Simulation summary

TeO3 in Pnna / r2SCAN meta-GGA / average ħω_LO 72 meV
SnLi2Se3 in Cc / r2SCAN+rVV10 and r2SCAN / average ħω_LO 30 meV